Computed values

Q: What does HSE06 hybrid DFT give for orthorhombic NiYSi2 (space group Amm2, no. 38)?
A: The conventional cell volume (Z = 2) is 151.8 Å³.

Task: estimate the HSE06 hybrid DFT result for In2Al5Sb7 (space group R3m).
Answer: cell volume (hexagonal axes, Z = 3) 1298 Å³

Task: estimate the HSEsol result for kotulskite (PdTe) (space group P63/mmc, no. 194).
Answer: unit-cell volume (4 atoms) 82.90 Å³ and volume per atom 20.73 Å³

Q: What does PET-MAD-S 1.6+D3(BJ) (machine-learned potential) give for HgZnCd2S4 (space group Amm2)?
A: The volume of the conventional unit cell is 377.7 Å³ and the number of formula units Z is 2.

Q: What does PET-OMat-S (machine-learned potential) give for trigonal Bi2Mn2Eu (space group P-3m1, no. 164) (remark: not the ground state)?
A: The unit cell volume is 143.0 Å³ and the number of atoms in the cell is 5.

Q: What does r2SCAN meta-GGA give for corundum-type V2O3 (space group R-3c)?
A: The unit cell volume (hexagonal axes) is 297.3 Å³ and the number of atoms in the cell is 30.

Task: estimate the PBE+D3(BJ) result for monoclinic ordered Hf0.5Ti0.5SeTe (space group P2/m, no. 10).
Answer: unit-cell volume (6 atoms) 148.2 Å³

Q: What does BEEF-vdW give for monoclinic CdAs4 (space group P21/c, no. 14)?
A: The volume of the conventional unit cell is 260.6 Å³ and the number of formula units Z is 2.